First-principles data

| compound | symmetry | theory | result |
|---|---|---|---|
| hafnium titanium nitride (HfTi4N5) | I4/mmm, No. 139 | GGA-PBEsol | unit cell volume 196.0 Å³; number of formula units Z 2 |
| gamma-copper(I) iodide | F-43m, No. 216 | PBEsol+D3 | unit cell volume (Z = 4) 203.6 Å³ |
| scandium molybdenum silicide (ScMoSi) | P-62m, No. 189 | r²SCAN | unit cell volume (Z = 3) 151.4 Å³ |
| zirconium nickel tin | Cmcm, No. 63 | SCAN+rVV10 | unit cell volume (12 atoms) 222.0 Å³ |